HfZr4Zn [P4/mmm] | rMS-RPBEl | cell volume 129.4 Å³ | number of atoms in the cell 6 | volume per atom 21.57 Å³
Sc₃NiAl₃Si₂ (scandium nickel aluminum silicide) [P6̄2m] | r2SCAN | unit cell volume (Z = 1) 147.9 Å³
ordered Cd₀.₂₅Zn₀.₇₅S [P3m1] | PBEsol | unit-cell volume 163.9 Å³ | number of atoms in the cell 8
NaLi5Mg2V8B18F2 [P3m1] | r2SCAN | cell volume V 355.0 Å³ | number of atoms in the cell 36
InGaAl₂PAs₃ [Amm2] | PBE+D3 | cell volume V 387.7 Å³ | number of formula units Z 2
double perovskite Sr₂ZnTeO₆ [I4/m] | HSE06 | unit cell volume (Z = 2) 251.4 Å³
FeRuGa [P1] | MACE-MPA-0 (machine-learned potential) | cell volume V (12 atoms) 161.0 Å³
cesium hexafluorotantalate [R3̄m] | PBE | unit-cell volume (hexagonal axes, 24 atoms) 500.4 Å³